Calculated properties

LDA predicts that YSc<sub>2</sub>GaN<sub>4</sub> (No. 47) has a volume of the unit cell of 90.51 Å³, a number of formula units Z of 1 and a volume per atom of 11.31 Å³.